chalcopyrite ZnSiAs₂ (space group I4̄2d), CB electrons / PBEsol on HSE06 bands + spin-orbit coupling (remark: The power factor isn't converged with the carriers' mesh of wavevectors) / 300 K effective mass for conductivity in the a direction: 0.30 mₑ / conductivity effective mass m*σ along c (T = 300 K): 0.57 mₑ
hexagonal Li2O2 (space group P63/mmc), holes / PBEsol on HSE06 bands + spin-orbit coupling (remark: At their thermal speed the carriers would travel less than 0.5 nm between collisions, so transport in bands, which the calculation assumes, doesn't hold) / 300 K effective mass for conductivity in the a direction: 4.6 mₑ / conductivity effective mass m*σ along c (T = 300 K): 2.9 mₑ